Calculated properties

Q: What does r2SCAN+U give for SrMn₄O₈ (C2/m) (calculated at 300 K)?
A: The cubic forces at classical thermal displacements percent of harmonic is 14, the four phonon percent of heat carrying phonons scattering is 7 and the tunnelling percent of conductivity is 3.